iron cobalt aluminum silicide (FeCoAlSi) (space group Pmmm, No. 47) / r2SCAN / energy above the convex hull: 22 meV per atom / cohesive energy per atom: 4.81 eV per atom / density of states at the Fermi level: 0.13 per eV per atom / unrenormalized Sommerfeld coefficient γ0: 1.28 mJ/(mol K²) / density ρ: 6.61 g/cc
Ta-Nb-Ir compound TaNb6Ir (space group Pm-3, No. 200) / r2SCAN / energy above the convex hull: 31 meV per atom / cohesive energy per atom: 6.93 eV per atom / density of states at the Fermi level: 1.00 per eV per atom / unrenormalized Sommerfeld coefficient γ0: 18.80 mJ/(mol K²) / density ρ: 10.92 g/cc / formation enthalpy with spin-orbit coupling: -0.234 eV per atom
Ba2La3NpN6 (space group C2/m) / r2SCAN / energy above the convex hull: 59 meV per atom / cohesive energy per atom: 5.36 eV per atom / density of states at the Fermi level: 0.39 per eV per atom / unrenormalized Sommerfeld coefficient γ0: 10.9 mJ/(mol K²) / density ρ: 7.36 g/cc / formation enthalpy with spin-orbit coupling: -1.296 eV per atom
Ta-Pt compound Ta3Pt5 (space group P4/mmm, No. 123) / r2SCAN / energy above the convex hull: 64 meV per atom / cohesive energy per atom: 7.26 eV per atom / density of states at the Fermi level: 0.60 per eV per atom / unrenormalized Sommerfeld coefficient γ0: 11.28 mJ/(mol K²) / density ρ: 19.25 g/cc / formation enthalpy with spin-orbit coupling: -0.712 eV per atom
Ni2Pt9Ag (space group P4/mmm) / r2SCAN / energy above the convex hull: 33 meV per atom / cohesive energy per atom: 5.33 eV per atom / density of states at the Fermi level: 1.15 per eV per atom / unrenormalized Sommerfeld coefficient γ0: 32.6 mJ/(mol K²) / density ρ: 18.61 g/cc / formation enthalpy with spin-orbit coupling: -0.040 eV per atom
HoIr2Si2 (space group P4/nmm) / r2SCAN (remark: 4f levels left out) / energy above the convex hull: 29 meV per atom / density of states at the Fermi level: 0.43 per eV per atom / unrenormalized Sommerfeld coefficient γ0: 5.00 mJ/(mol K²) / density ρ: 12.24 g/cc / formation enthalpy with spin-orbit coupling: -1.145 eV per atom
BNi4P (space group C2/c, No. 15) / r2SCAN / energy above the convex hull: 72 meV per atom / cohesive energy per atom: 5.05 eV per atom / density of states at the Fermi level: 0.49 per eV per atom / unrenormalized Sommerfeld coefficient γ0: 6.96 mJ/(mol K²) / density ρ: 7.80 g/cc
zirconium manganese silicide (ZrMn10Si2) (space group P2_1, No. 4) / r2SCAN / energy above the convex hull: 78 meV per atom / cohesive energy per atom: 3.83 eV per atom / density of states at the Fermi level: 0.62 per eV per atom / unrenormalized Sommerfeld coefficient γ0: 19.1 mJ/(mol K²) / density ρ: 6.40 g/cc
Ba2HoCu3O7 (space group Pmmm) / r2SCAN / energy above the convex hull: 11 meV per atom / density of states at the Fermi level: 0.19 per eV per atom / unrenormalized Sommerfeld coefficient γ0: 6.0 mJ/(mol K²) / density ρ: 7.20 g/cc / μ_net without 4f moments: 0.00 μB per formula unit [experiment: density = 7.09 g/cm³]
Ti-Co-Ni-Rh compound TiCoNiRh (space group Pmmm, No. 47) / r2SCAN / energy above the convex hull: 43 meV per atom / cohesive energy per atom: 5.34 eV per atom / density of states at the Fermi level: 0.50 per eV per atom / unrenormalized Sommerfeld coefficient γ0: 4.72 mJ/(mol K²) / density ρ: 8.91 g/cc
magnesium cobalt phosphide (MgCo3P2) (space group C2/m, No. 12) / r2SCAN / energy above the convex hull: 64 meV per atom / cohesive energy per atom: 4.27 eV per atom / density of states at the Fermi level: 0.43 per eV per atom / unrenormalized Sommerfeld coefficient γ0: 6.06 mJ/(mol K²) / density ρ: 6.08 g/cc
Co-Ni-Ga compound CoNiGa2 (space group Cmcm, No. 63) / r2SCAN / energy above the convex hull: 35 meV per atom / cohesive energy per atom: 4.04 eV per atom / density of states at the Fermi level: 0.24 per eV per atom / unrenormalized Sommerfeld coefficient γ0: 2.24 mJ/(mol K²) / density ρ: 8.96 g/cc